crystal & symmetry & system & theory & result \\
\hline
trigonal RuRhCaO$_6$ & P$\bar{3}$1c & - & r2SCAN & incompressibility 108 GPa \\
orthorhombic AlGa$_2$La$_6$ & Immm & - & r2SCAN & volume 31.9 Å^3/atom \\
monoclinic V$_3$AuO$_9$ & C2/c & - & r2SCAN & α$_e$ 1.63; binding energy of the electron polaron 147 meV; polaron-renormalized electron effective mass 2.2 m_0; averaged LO-phonon energy E$_{LO}$ 88 meV \\
rhombohedral La$_3$AsO$_3$ & R$\bar{3}$ & - & r2SCAN & elastic shear modulus 39.1 GPa; tensile modulus 101 GPa; lateral contraction ratio ν 0.30; crystal density 5.71 g/cm³; K 82.6 GPa; universal anisotropy index A^U 0.27 \\
trigonal Ta$_2$CaRa$_3$O$_9$ & P$\bar{3}$m1 & - & r2SCAN & r2SCAN band gap before spin-orbit correction 3.91 eV \\
rhombohedral V$_3$Br$_8$ & R$\bar{3}$m & - & r2SCAN+U+rVV10 & minimum V–Br interatomic distance 2.55 Å \\
α-quartz silicon dioxide & P3$_2$21 & carbon dopant on a silicon site paired with a nitrogen dopant on an oxygen site (C$_\text{Si}$–N$_\text{O}$) & PBE0 & pair binding energy (energy released on pairing) for (C$_\text{Si}$–N$_\text{O}$)$^{0}$ formed from C$_\text{Si}^{0}$ + N$_\text{O}^{0}$ 0.84 eV; pair binding energy (energy released on pairing) for (C$_\text{Si}$–N$_\text{O}$)$^{-1}$ formed from C$_\text{Si}^{0}$ + N$_\text{O}^{-1}$ 0.63 eV \\
tetragonal Ag$_2$CaO$_4$ & I4$_1$/a & oxygen vacancy (V$_\text{O}$) & DD-RSH-CAM & trap level E$_t$ − E$_v$ (+2/+1) 0.63 eV; trap depth E$_c$ − E$_t$ (+2/+1) 2.34 eV; trap level E$_t$ − E$_v$ (+1/0) 1.85 eV; trap depth E$_c$ − E$_t$ (+1/0) 1.12 eV; trap level E$_t$ − E$_v$ (0/-1) 2.17 eV; trap depth E$_c$ − E$_t$ (0/-1) 0.79 eV \\
monoclinic ordered Ba$_{0.2}$Sr$_{0.5}$Ca$_{0.3}$ & C2/m & - & r2SCAN & mean Bader atomic volume of barium 54.1 Å3; mean Bader atomic volume of strontium 50.8 Å3; mean Bader atomic volume of calcium 60.4 Å3 \\
Rb3Y3PuS8 & R-3m & - & r2SCAN+rVV10 & in-plane (ab) electron effective mass 6.8 m_0 \\
C2H2N4O12 & P21/c & - & MS-B86bl & calculated lowest direct bandgap 4.495 eV \\
wolframite-type ScNbO4 & P2/c & Cl on O's site, site 4g at 0.24 0.11 0.59 & r2SCAN with HSE06 band edges & 0–0 transition energy for hole capture starting from charge state 0 4.11 eV; Franck-Condon shift d$_{FC}$ for capture of a hole by a center of charge 0 0.81 eV; mean phonon energy ħω for hole capture at q = 0 77 meV; lower bound to the Huang-Rhys S factor for hole capture at a centre in charge state 0 10.5; classical barrier for nonradiative hole capture in charge state 0 3.35 eV; PL peak position for radiative hole capture by the 0 charge state 3.30 eV \\